First-principles data

According to r2SCAN+rVV10, Ba2AuAs3 (Fmmm) has an E_hull of 79 meV atom⁻¹, a cohesive energy (E_coh) of 3.86 eV/atom, a N(EF) of 0.32 per eV per atom, an unenhanced Sommerfeld coefficient γ of 4.56 mJ/(mol K²), a theoretical density of 6.88 g/cc and a heat of formation with spin-orbit effects included of -0.961 eV/atom.
At the r2SCAN+rVV10 level, Y7RuI12 (R-3) shows an E_hull of 0.0 meV atom⁻¹, a cohesive energy (E_coh) of 4.14 eV/atom, a N(EF) of 0.25 per eV per atom, an unenhanced Sommerfeld coefficient γ of 12.0 mJ/(mol K²), a theoretical density of 5.05 g/cc and a heat of formation with spin-orbit effects included of -1.397 eV/atom.
At the r2SCAN level, anti-ThCr2Si2-type La2BiO2 shows an E_hull of 0.0 meV atom⁻¹, a cohesive energy (E_coh) of 6.09 eV/atom, a N(EF) of 0.15 per eV per atom, an unenhanced Sommerfeld coefficient γ of 1.80 mJ/(mol K²), a theoretical density of 7.27 g/cc and a heat of formation with spin-orbit effects included of -2.938 eV/atom.
According to r2SCAN, SrMgRu2Ge2 (P4mm) has an E_hull of 53 meV atom⁻¹, a cohesive energy (E_coh) of 4.41 eV/atom, a N(EF) of 0.36 per eV per atom, an unenhanced Sommerfeld coefficient γ of 5.16 mJ/(mol K²) and a theoretical density of 6.24 g/cc.